First-principles data

Calculations on KPt2S3 [R-3m] (at 300 K) with r²SCAN yield a median speed (heat carriers along the best direction) of 1.8 km/s and a median lifetime (heat carriers along the best direction) of 17 ps.
Calculations on PdSO3 [P21/m] (at 300 K) with r²SCAN+rVV10 yield a median speed (heat carriers along the worst direction) of 1.6 km/s and a median lifetime (heat carriers along the worst direction) of 11 ps.
With r²SCAN, we obtain for YNb3S6 [P63/mcm] (at 600 K) a median speed (heat carriers along the best direction) of 2.5 km/s and a median lifetime (heat carriers along the best direction) of 8.3 ps.
With r²SCAN+rVV10, we obtain for Nb(S2)(P2S6) [Cmce] (at 300 K) a median speed (heat carriers along the worst direction) of 1.0 km/s and a median lifetime (heat carriers along the worst direction) of 12 ps.
With r²SCAN+rVV10, we obtain for CaGeSe2 [Pmn21] (at 300 K) a median speed (heat carriers along the best direction) of 1.7 km/s and a median lifetime (heat carriers along the best direction) of 1.7 ps.
With r²SCAN+U+rVV10, we obtain for Sr4Mn3O8Cl2 [I4/mmm] (at 300 K) a median speed (heat carriers along the worst direction) of 1.9 km/s and a median lifetime (heat carriers along the worst direction) of 11 ps.
Calculations on SrCuScS3 [Cmcm] (at 300 K) with r²SCAN yield a median speed (heat carriers along the best direction) of 2.4 km/s and a median lifetime (heat carriers along the best direction) of 5.0 ps.
Calculations on Al5As2PSe3 [Pmm2] (at 300 K) with r²SCAN yield a median speed (heat carriers along the worst direction) of 1.9 km/s and a median lifetime (heat carriers along the worst direction) of 69 ps.
With r²SCAN, we obtain for Na2Fe2OSe2 [I4/mmm] (at 300 K) a median speed (heat carriers along the worst direction) of 1.6 km/s and a median lifetime (heat carriers along the worst direction) of 9.9 ps.
Calculations on Li2C2 [Immm] (at 300 K) with r²SCAN yield a median speed (heat carriers) of 5.0 km/s.
Calculations on SrBiSbO6 [P-31c] (at 300 K) with r²SCAN yield a median speed (heat carriers along the best direction) of 2.1 km/s and a median lifetime (heat carriers along the best direction) of 16 ps.
Calculations on MnB2O4 [C2/c] (at 300 K) with r²SCAN+U yield a median speed (heat carriers along the worst direction) of 2.6 km/s and a median lifetime (heat carriers along the worst direction) of 6.2 ps.
With r²SCAN, we obtain for MgSnTeO6 [P-31c] (at 600 K) a median speed (heat carriers along the worst direction) of 2.0 km/s and a median lifetime (heat carriers along the worst direction) of 4.8 ps.
With r²SCAN, we obtain for CsV3O8 [P21/m] (at 300 K) a median speed (heat carriers along the best direction) of 1.5 km/s and a median lifetime (heat carriers along the best direction) of 5.5 ps.
With r²SCAN+rVV10, we obtain for CsLuCdTe3 [Cmcm] (at 300 K) a median speed (heat carriers along the worst direction) of 0.71 km/s and a median lifetime (heat carriers along the worst direction) of 14 ps.
With r²SCAN+rVV10, we obtain for ordered GeSe0.875S0.125 [P-1] (at 600 K) a median speed (heat carriers along the best direction) of 1.5 km/s and a median lifetime (heat carriers along the best direction) of 7.9 ps.
Calculations on Ca6Ni5O15 [P21] (at 600 K) with r²SCAN+U yield a median speed (heat carriers along the worst direction) of 2.3 km/s and a median lifetime (heat carriers along the worst direction) of 3.2 ps.
With r²SCAN+rVV10, we obtain for WMoTe2Se2 [P-6m2] (at 300 K) a median speed (heat carriers along the best direction) of 2.1 km/s and a median lifetime (heat carriers along the best direction) of 37 ps.
With r²SCAN+rVV10, we obtain for HfP2S6 [R3] (at 300 K) a median speed (heat carriers along the best direction) of 2.1 km/s and a median lifetime (heat carriers along the best direction) of 24 ps.